Computed values

Calculations on Zr3Ir2In3 (P-62m) with r2SCAN (remark: metallic, and in good metals electrons carry most of the heat) yield a κ_e (Wiedemann–Franz, 300 K) of 27 W m⁻¹ K⁻¹, a B/G of 2.18, a longitudinal sound velocity v_L of 4.61 km s⁻¹, a shear-wave speed c_s of 2.46 km s⁻¹, an average sound velocity of 2.75 km s⁻¹, a θ_D of 300 K and a κ_min of 0.72 W m⁻¹ K⁻¹. With r2SCAN, we obtain for ScZrN2 (P4/mmm) (remark: metallic, and in good metals electrons carry most of the heat) a κ_e (Wiedemann–Franz, 300 K) of 69 W m⁻¹ K⁻¹, a B/G of 1.35, a longitudinal sound velocity v_L of 9.09 km s⁻¹, a shear-wave speed c_s of 5.55 km s⁻¹, an average sound velocity of 6.13 km s⁻¹, a θ_D of 804 K and a κ_min of 2.2 W m⁻¹ K⁻¹. Calculations on intermetallic BaRhZn2 (R3m, no. 160) with r2SCAN (remark: metallic, and in good metals electrons carry most of the heat) yield a κ_e (Wiedemann–Franz, 300 K) of 17 W m⁻¹ K⁻¹, a B/G of 3.04, a longitudinal sound velocity v_L of 3.54 km s⁻¹, a shear-wave speed c_s of 1.69 km s⁻¹, an average sound velocity of 1.90 km s⁻¹, a θ_D of 197 K and a κ_min of 0.47 W m⁻¹ K⁻¹. With r2SCAN, we obtain for intermetallic Sr2MgAu (Amm2, no. 38) (remark: metallic, and in good metals electrons carry most of the heat) a κ_e (Wiedemann–Franz, 300 K) of 25 W m⁻¹ K⁻¹, a B/G of 2.64, a longitudinal sound velocity v_L of 2.91 km s⁻¹, a shear-wave speed c_s of 1.46 km s⁻¹, an average sound velocity of 1.64 km s⁻¹, a θ_D of 151 K and a κ_min of 0.31 W m⁻¹ K⁻¹.